First-principles data

[GGA-PBEsol] orthorhombic In₂BiSe (Fddd): cell volume V = 869.3 Å³, number of formula units Z = 8
[PBE0] trigonal AlSi₃C₃N (P3m1): cell volume V = 82.48 Å³, number of atoms in the cell = 8